NpSc₂O₆ (P4₂/mnm, No. 136) by r²SCAN+U → ΔH_f -3.49 eV atom⁻¹
MgLaCaSbO₆ (P2₁, No. 4) by r2SCAN → ΔH_f -2.87 eV atom⁻¹
CdCu₂SiSe₄ (I-42m, No. 121) by r2SCAN → ΔH_f -0.47 eV atom⁻¹
CdBeSi₂As₄ (I-4, No. 82) by PET-MAD-S 1.6+D3(BJ) (machine-learned potential) → ΔH_f -0.21 eV atom⁻¹
Sr2LaTaO6 (P21/c) by r2SCAN → ΔH_f -3.37 eV atom⁻¹
PdCuSbSe₃ (P2₁2₁2₁, No. 19) by r2SCAN → ΔH_f -0.33 eV atom⁻¹
Ga₄NiTb₂Ge₂ (I4/mmm, No. 139) by r2SCAN → ΔH_f -0.63 eV atom⁻¹
L12 Rh₃Zr by LDA → ΔH_f -0.71 eV atom⁻¹
cubic ZrN by vdW-DF-cx → ΔH_f -1.98 eV atom⁻¹; vs measured: formation enthalpy -365.3 kJ/mol (fcc metal lattice, 298 K)
HgAg₂GeS₄ (I-4, No. 82) by MS1 → ΔH_f -0.20 eV atom⁻¹
KInBiSb2P (Pnma) by r2SCAN → ΔH_f -0.31 eV atom⁻¹
Be₂Si₉S₂₀ (P-42m, No. 111) by HSE06 → ΔH_f -0.77 eV atom⁻¹
V5RuGa2 (P-4m2) by r2SCAN → ΔH_f -0.36 eV atom⁻¹
antifluorite Mg2Ge (Fm-3m) by r2SCAN → ΔH_f -0.36 eV atom⁻¹; vs measured: formation enthalpy -115 kJ/mol (CaF2 type (C1), 298 K)
NbLaPb₂O₆ (I4/m, No. 87) by r²SCAN+rVV10 → ΔH_f -2.44 eV atom⁻¹
D022 Ni₃W by GAM → ΔH_f 0.02 eV atom⁻¹
monoclinic CrPbO₄ by revTPSS → ΔH_f -1.60 eV atom⁻¹; vs measured: formation enthalpy -225.2 kcal/mol (single crystal, 298 K)
WHfO₄ (I4₁md, No. 109) by vdW-DF-cx (remark: doubtful: it includes the strain energy of another functional's geometry) → ΔH_f -2.72 eV atom⁻¹
ZnPt₂Fe (P4/mmm, No. 123) by MACE-MPA-0 (machine-learned potential) → ΔH_f -0.40 eV atom⁻¹
B₃O₃N (R32, No. 155) by HSE06 → ΔH_f -2.05 eV atom⁻¹
MoRh₂O₆ (P-31m, No. 162) by r2SCAN → ΔH_f -1.38 eV atom⁻¹
Pt₅YSi₂ (Immm, No. 71) by r2SCAN → ΔH_f -0.96 eV atom⁻¹
Zr8C3N3S2 (P-3m1) by r2SCAN → ΔH_f -1.57 eV atom⁻¹
Sc₂Ni₂O₇ (Fd-3m, No. 227) by r²SCAN+U → ΔH_f -2.21 eV atom⁻¹